Simulation summary

r²SCAN run on Cu3O2(SO4) (space group P21) finished: nearest neighbours (S–O) = 1.46 Å, nearest neighbours (Cu–O) = 1.87 Å
r²SCAN run on (0 0 1)-oriented Ga2O6Sr3 surface (space group I4/mmm, #139), outermost layer O, subsurface Sr finished: outer atoms move out from slab middle (O) = 0.00 Å
r²SCAN run on RbAg3Cd(CN)6 (space group P312) finished: field gradient Vzz (Cd) = -1.81 ×10²¹ V/m², field gradient's asymmetry (Cd) = 0.00, field gradient Vzz (C) = -6.18 ×10²¹ V/m², field gradient's asymmetry (C) = 0.04, field gradient Vzz (N) = -6.84 ×10²¹ V/m², field gradient's asymmetry (N) = 0.03
r²SCAN run on C2SbZr4 (space group Cmcm, #63) finished: theoretical band gap = 0.00 eV